Simulation summary

Tl2PbUBr8 (No. 2) by r²SCAN+U → volume of the conventional unit cell 469.0 Å³, number of atoms in the cell 12
Cu3Pt9Al4 (No. 38) by DFT-r2SCAN → cell volume 452.1 Å³, number of atoms in the cell 32
Yb2LuTaO6 (No. 14) by DFT-r2SCAN → conventional cell volume 255.2 Å³, number of formula units Z 2, volume per atom 12.76 Å³
Sn3Si3C4Ge2 (No. 8) by DFT-r2SCAN → unit-cell volume 396.1 Å³, number of formula units Z 2
Fe6O5F7 (No. 5) by r²SCAN+U → unit cell volume (Z = 2) 403.6 Å³
InF3 (No. 166) by PET-MAD-S 1.6 (machine-learned potential) → cell volume V (hexagonal axes, 12 atoms) 211.7 Å³
Zr2Ni2GaSb (No. 122) by LDA+U → cell volume V (Z = 4) 403.8 Å³
InGaBi2 (No. 122) by r²SCAN+rVV10 → volume of the unit cell 552.3 Å³, number of formula units Z 4
Ba4Nd2Cu5TaO14 (P4/mbm) by DFT-r2SCAN → conventional cell volume (52 atoms) 736.8 Å³
LiCu2AsS4 (I-42m) by DFT-HSE06 → cell volume V (Z = 2) 305.8 Å³, volume per atom 19.11 Å³
ordered Hf1.5Ti0.5Rh (No. 123) by DFT-HSE06 → unit-cell volume (6 atoms) 107.9 Å³
Zn3GaAl4 (No. 166) by DFT-r2SCAN → volume of the unit cell (hexagonal axes) 372.7 Å³, number of formula units Z 3